{"formula": "Ru3RhSn8", "sg": "P422", "xc": "HSE06", "lowest Γ-point phonon frequency excluding acoustic modes (imaginary reported as negative) [cm⁻¹]": 55.97}
{"formula": "SrHfTeO6", "sg": "P312", "xc": "MACE-MPA-0 (machine-learned potential)", "lowest Γ-point phonon frequency excluding acoustic modes (imaginary reported as negative) [cm⁻¹]": 97.22}